Ti-Pd-In compound Ti3Pd2In3 [P-62m]; r2SCAN (remark: metallic, and in good metals electrons carry most of the heat); ratio of bulk modulus to shear modulus 2.12; P-wave velocity VP 4.92 km s⁻¹; transverse sound velocity 2.65 km s⁻¹; Debye-averaged speed of sound 2.95 km s⁻¹; Debye temperature (ΘD) 335 K; minimal lattice thermal conductivity (k_min) 0.82 W/(m K)